Calculated properties

orthorhombic Li₈Nd₇Ge₁₀ (space group Cmmm, No. 65); DFT (r2SCAN); imaginary part of the dielectric constant due to interband transitions at 3 eV 14; imaginary part of the dielectric constant due to interband transitions at 5 eV 9.2
tetragonal Zn₂InSb₂ (space group I4/mmm, No. 139); r2SCAN+rVV10; imaginary part of the dielectric constant due to interband transitions at 0.5 eV 53; imaginary part of the dielectric constant due to interband transitions at 0.75 eV 27; imaginary part of the dielectric constant due to interband transitions at 1 eV 12; imaginary part of the dielectric constant due to interband transitions at 1.25 eV 9.9; imaginary part of the dielectric constant due to interband transitions at 1.5 eV 14; imaginary part of the dielectric constant due to interband transitions at 2 eV 19
tetragonal CaPtIn₆ (space group P4/mmm, No. 123); DFT (r2SCAN); imaginary part of the dielectric constant due to interband transitions at 0.5 eV 66; imaginary part of the dielectric constant due to interband transitions at 0.75 eV 37; imaginary part of the dielectric constant due to interband transitions at 1 eV 26; imaginary part of the dielectric constant due to interband transitions at 1.25 eV 27; imaginary part of the dielectric constant due to interband transitions at 1.5 eV 26; imaginary part of the dielectric constant due to interband transitions at 2 eV 31
tetragonal Ti₅Co₄Au (space group P4/mmm, No. 123); DFT (r2SCAN); imaginary part of the dielectric constant due to interband transitions at 3 eV 25; imaginary part of the dielectric constant due to interband transitions at 5 eV 9.9
monoclinic Ag₂InBi₂ (space group P2₁/m, No. 11); r2SCAN+rVV10; imaginary part of the dielectric constant due to interband transitions at 0.5 eV 107; imaginary part of the dielectric constant due to interband transitions at 0.75 eV 105; imaginary part of the dielectric constant due to interband transitions at 1 eV 67; imaginary part of the dielectric constant due to interband transitions at 1.25 eV 49; imaginary part of the dielectric constant due to interband transitions at 1.5 eV 40; imaginary part of the dielectric constant due to interband transitions at 2 eV 24
tetragonal V₈Pt (space group I4/mmm, No. 139); DFT (r2SCAN); imaginary part of the dielectric constant due to interband transitions at 0.5 eV 103; imaginary part of the dielectric constant due to interband transitions at 0.75 eV 66; imaginary part of the dielectric constant due to interband transitions at 1 eV 50; imaginary part of the dielectric constant due to interband transitions at 1.25 eV 42; imaginary part of the dielectric constant due to interband transitions at 1.5 eV 33; imaginary part of the dielectric constant due to interband transitions at 2 eV 24
orthorhombic CaLaPd₂Al₄ (space group Amm2, No. 38); DFT (r2SCAN); imaginary part of the dielectric constant due to interband transitions at 3 eV 10; imaginary part of the dielectric constant due to interband transitions at 5 eV 6.3
orthorhombic RhCuAl₂ (space group Cmme, No. 67); DFT (r2SCAN); imaginary part of the dielectric constant due to interband transitions at 3 eV 17; imaginary part of the dielectric constant due to interband transitions at 5 eV 9.8
orthorhombic MgRh₃B (space group Imm2, No. 44); DFT (r2SCAN); imaginary part of the dielectric constant due to interband transitions at 0.5 eV 67; imaginary part of the dielectric constant due to interband transitions at 0.75 eV 49; imaginary part of the dielectric constant due to interband transitions at 1 eV 41; imaginary part of the dielectric constant due to interband transitions at 1.25 eV 36; imaginary part of the dielectric constant due to interband transitions at 1.5 eV 28; imaginary part of the dielectric constant due to interband transitions at 2 eV 25
HfPtZn2 (space group F-43m); DFT (r2SCAN); imaginary part of the dielectric constant due to interband transitions at 0.5 eV 0.43; imaginary part of the dielectric constant due to interband transitions at 0.75 eV 4.7; imaginary part of the dielectric constant due to interband transitions at 1 eV 25; imaginary part of the dielectric constant due to interband transitions at 1.25 eV 38; imaginary part of the dielectric constant due to interband transitions at 1.5 eV 44; imaginary part of the dielectric constant due to interband transitions at 2 eV 15
cubic Ta₆NiRh (space group Pm3̄, No. 200); DFT (r2SCAN); imaginary part of the dielectric constant due to interband transitions at 3 eV 17; imaginary part of the dielectric constant due to interband transitions at 5 eV 9.3
Mg2CrTiN4 (space group P2/m); DFT (r2SCAN); imaginary part of the dielectric constant due to interband transitions at 0.5 eV 30; imaginary part of the dielectric constant due to interband transitions at 0.75 eV 17; imaginary part of the dielectric constant due to interband transitions at 1 eV 6.0; imaginary part of the dielectric constant due to interband transitions at 1.25 eV 2.5; imaginary part of the dielectric constant due to interband transitions at 1.5 eV 2.9; imaginary part of the dielectric constant due to interband transitions at 2 eV 2.4
orthorhombic BaPdIn₃ (space group Cmcm, No. 63); DFT (r2SCAN); imaginary part of the dielectric constant due to interband transitions at 0.5 eV 68; imaginary part of the dielectric constant due to interband transitions at 0.75 eV 51; imaginary part of the dielectric constant due to interband transitions at 1 eV 39; imaginary part of the dielectric constant due to interband transitions at 1.25 eV 29; imaginary part of the dielectric constant due to interband transitions at 1.5 eV 21; imaginary part of the dielectric constant due to interband transitions at 2 eV 13
La2CuGa3Al4 (space group P-4m2); DFT (r2SCAN); imaginary part of the dielectric constant due to interband transitions at 0.5 eV 75; imaginary part of the dielectric constant due to interband transitions at 0.75 eV 51; imaginary part of the dielectric constant due to interband transitions at 1 eV 47; imaginary part of the dielectric constant due to interband transitions at 1.25 eV 38; imaginary part of the dielectric constant due to interband transitions at 1.5 eV 31; imaginary part of the dielectric constant due to interband transitions at 2 eV 27
rhombohedral Rh₃AuB (space group R3̄m, No. 166); DFT (r2SCAN); imaginary part of the dielectric constant due to interband transitions at 0.5 eV 166; imaginary part of the dielectric constant due to interband transitions at 0.75 eV 67; imaginary part of the dielectric constant due to interband transitions at 1 eV 38; imaginary part of the dielectric constant due to interband transitions at 1.25 eV 28; imaginary part of the dielectric constant due to interband transitions at 1.5 eV 25; imaginary part of the dielectric constant due to interband transitions at 2 eV 17
Sr2MgPt4Zn3 (space group P-4m2); DFT (r2SCAN); imaginary part of the dielectric constant due to interband transitions at 3 eV 9.5; imaginary part of the dielectric constant due to interband transitions at 5 eV 4.7
trigonal ThReBr (space group P3̄m1, No. 164); r2SCAN+rVV10; imaginary part of the dielectric constant due to interband transitions at 0.5 eV 4.8; imaginary part of the dielectric constant due to interband transitions at 0.75 eV 15; imaginary part of the dielectric constant due to interband transitions at 1 eV 15; imaginary part of the dielectric constant due to interband transitions at 1.25 eV 7.0; imaginary part of the dielectric constant due to interband transitions at 1.5 eV 6.2; imaginary part of the dielectric constant due to interband transitions at 2 eV 9.6
CaGaGe (space group Pnma); DFT (r2SCAN); imaginary part of the dielectric constant due to interband transitions at 0.5 eV 27; imaginary part of the dielectric constant due to interband transitions at 0.75 eV 28; imaginary part of the dielectric constant due to interband transitions at 1 eV 20; imaginary part of the dielectric constant due to interband transitions at 1.25 eV 25; imaginary part of the dielectric constant due to interband transitions at 1.5 eV 25; imaginary part of the dielectric constant due to interband transitions at 2 eV 19
orthorhombic Sr₂Pt₃Au₄ (space group Fmmm, No. 69); DFT (r2SCAN); imaginary part of the dielectric constant due to interband transitions at 0.5 eV 21; imaginary part of the dielectric constant due to interband transitions at 0.75 eV 40; imaginary part of the dielectric constant due to interband transitions at 1 eV 34; imaginary part of the dielectric constant due to interband transitions at 1.25 eV 31; imaginary part of the dielectric constant due to interband transitions at 1.5 eV 24; imaginary part of the dielectric constant due to interband transitions at 2 eV 21
Hf2Pt9Ag (space group P4/mmm); DFT (r2SCAN); imaginary part of the dielectric constant due to interband transitions at 3 eV 16; imaginary part of the dielectric constant due to interband transitions at 5 eV 9.7
trigonal Mg₂RhAl₆ (space group P3̄m1, No. 164); DFT (r2SCAN); imaginary part of the dielectric constant due to interband transitions at 3 eV 18; imaginary part of the dielectric constant due to interband transitions at 5 eV 4.9
trigonal Ag₃ZnGa₆ (space group P3̄m1, No. 164); DFT (r2SCAN); imaginary part of the dielectric constant due to interband transitions at 3 eV 10; imaginary part of the dielectric constant due to interband transitions at 5 eV 2.5
tetragonal ScTiO (space group P4/nmm, No. 129); DFT (r2SCAN); imaginary part of the dielectric constant due to interband transitions at 3 eV 7.3; imaginary part of the dielectric constant due to interband transitions at 5 eV 5.8
tetragonal TiMo₇ (space group P4/mmm, No. 123); DFT (r2SCAN); imaginary part of the dielectric constant due to interband transitions at 3 eV 23; imaginary part of the dielectric constant due to interband transitions at 5 eV 19
orthorhombic BaSrGe₄ (space group Immm, No. 71); DFT (r2SCAN); imaginary part of the dielectric constant due to interband transitions at 0.5 eV 43; imaginary part of the dielectric constant due to interband transitions at 0.75 eV 42; imaginary part of the dielectric constant due to interband transitions at 1 eV 18; imaginary part of the dielectric constant due to interband transitions at 1.25 eV 10; imaginary part of the dielectric constant due to interband transitions at 1.5 eV 8.7; imaginary part of the dielectric constant due to interband transitions at 2 eV 7.8
tetragonal CuIn₄ (space group P4/mmm, No. 123); DFT (r2SCAN); imaginary part of the dielectric constant due to interband transitions at 0.5 eV 98; imaginary part of the dielectric constant due to interband transitions at 0.75 eV 59; imaginary part of the dielectric constant due to interband transitions at 1 eV 46; imaginary part of the dielectric constant due to interband transitions at 1.25 eV 38; imaginary part of the dielectric constant due to interband transitions at 1.5 eV 40; imaginary part of the dielectric constant due to interband transitions at 2 eV 20
tetragonal Fe₆GeSi (space group P4/mmm, No. 123); DFT (r2SCAN); imaginary part of the dielectric constant due to interband transitions at 3 eV 11; imaginary part of the dielectric constant due to interband transitions at 5 eV 8.2
tetragonal ZrNiRu₂B (space group P4/mmm, No. 123); DFT (r2SCAN); imaginary part of the dielectric constant due to interband transitions at 0.5 eV 13; imaginary part of the dielectric constant due to interband transitions at 0.75 eV 14; imaginary part of the dielectric constant due to interband transitions at 1 eV 18; imaginary part of the dielectric constant due to interband transitions at 1.25 eV 27; imaginary part of the dielectric constant due to interband transitions at 1.5 eV 26; imaginary part of the dielectric constant due to interband transitions at 2 eV 23
cubic ZrFe₄Sn (space group F4̄3m, No. 216); DFT (r2SCAN); imaginary part of the dielectric constant due to interband transitions at 0.5 eV 53; imaginary part of the dielectric constant due to interband transitions at 0.75 eV 44; imaginary part of the dielectric constant due to interband transitions at 1 eV 27; imaginary part of the dielectric constant due to interband transitions at 1.25 eV 34; imaginary part of the dielectric constant due to interband transitions at 1.5 eV 42; imaginary part of the dielectric constant due to interband transitions at 2 eV 30
hexagonal ScNi₆Ge₆ (space group P6/mmm, No. 191); DFT (r2SCAN); imaginary part of the dielectric constant due to interband transitions at 3 eV 13; imaginary part of the dielectric constant due to interband transitions at 5 eV 13
tetragonal zinc tin antimonide (ZnSnSb₂) (space group P4̄m2, No. 115); r2SCAN+rVV10; imaginary part of the dielectric constant due to interband transitions at 3 eV 19; imaginary part of the dielectric constant due to interband transitions at 5 eV 9.9
orthorhombic VCr₃ (space group Cmcm, No. 63); DFT (r2SCAN); imaginary part of the dielectric constant due to interband transitions at 3 eV 29; imaginary part of the dielectric constant due to interband transitions at 5 eV 11